Computed values

DFT-PBE predicts that AgVO3 (space group Cmmm) has a calculated electronic band gap of 1.89 eV.

PET-MAD-S 1.6 (machine-learned potential) gives AlWCN (space group P3m1) an enthalpy of formation of -0.33 eV atom⁻¹.

DFT-PBEsol gives Li2Pt2ZnGe2 (space group Pmm2) (wavelength: 633, thickness: 10) a lowest of the three principal plasma energies of 6.20 eV, a median-to-maximum ratio of the plasma frequencies along the three principal axes of 0.98, a reflectivity at 633 nm of 79 %, a Q_LSP (−ε′/ε″) at 633 nm of 2.04, a CIE 1976 lightness (L*) of 83 and a CIELAB a* of 6.

PET-MAD-S 1.6 (machine-learned potential) predicts that Na2SiO3 (space group Cmc21) (biaxially strained by +2.4% in the (010) plane, cell otherwise fixed) has a ΔE vs. the undeformed cell of 6.762 meV per atom and a mean in-plane stress σ_∥ (positive = tensile) of 3.369 GPa.

PBE+D3(BJ) gives a 2D sheet of LaBiO2I2 (space group P4mm) (2-layer-thick film) a cleavage energy E_cl of 0.34 J/m².

DFT-r2SCAN gives PtAu (space group P4/nmm) an enthalpy of formation of 0.03 eV atom⁻¹.

DFT-r2SCAN predicts that KFeCoAs2 (space group P4/nmm) has an enthalpy of formation of -0.37 eV atom⁻¹.

DFT-PBE gives Mg2As2O5 (space group C2/c) a D_calc of 2.99 g/cm3 and an E_coh of 4.63 eV atom⁻¹.

r2SCAN+U predicts that CoFe3O6 (space group R3) has a net spin moment of 0.50 μB per atom.

SevenNet-l3i5 (machine-learned potential) predicts that CaAl2C2 (space group P-3m1) has an enthalpy of formation of -0.28 eV atom⁻¹.

DFT-r2SCAN predicts that Pt5InAs (space group P4/mmm) has an enthalpy of formation of -0.40 eV atom⁻¹.

DFT-r2SCAN gives K2Pb2O3 (space group R32) an electronic contribution to the dielectric constant of 4.39, a lowest optic-mode frequency ω_opt,min of -44 1/cm and an ω_max(Γ) with LO–TO splitting of 653 1/cm.

DFT-r2SCAN predicts that CaAl2Si2 (space group P-3m1) has a D_calc of 2.38 g/cm3 and a N(E_F) of 0.09 per eV per atom.

r2SCAN+rVV10 predicts that CsTaBr2Cl4 (space group C2/c) has a net spin moment of 0.00 μB per atom.

DFT-r2SCAN predicts that Co2Pd2Be (space group I4/mmm) has a V/N of 11.8 Å3/atom.

DFT-PBE gives Zr2TiC3 (space group P-3m1) an enthalpy of formation of -0.86 eV atom⁻¹.